| formula | symmetry | theory | colour CIELAB (L*) | colour CIELAB (a*) | colour CIELAB (b*) | colour CIELAB (C*) |
|---|---|---|---|---|---|---|
| La4 Pt2 Ru1 | Pbam | r2SCAN | 74 | 0.00 | 5 | 5 |
| PdPt5 | P4/mmm | r2SCAN | 90 | 0.00 | 4 | 4 |
| Cu4 Mg3 | I4/mmm | r2SCAN | 87 | -3 | -3 | 4 |
| Pt2 Si1 Ti1 | Cmcm | r2SCAN | 80 | -1 | 2 | 2 |
| Cu1 Rh1 Zr4 | Cmmm | r2SCAN | 83 | 1 | 2 | 3 |
| Pt4 Ru5 | I4/mmm | r2SCAN | 90 | 0.00 | 2 | 2 |
| In3 Se8 Sn3 | R3̄m | r²SCAN+rVV10 | 64 | -3 | -4 | 5 |
| B4 Co4 Nb1 Y1 | P4/mmm | r2SCAN | 76 | 2 | 3 | 4 |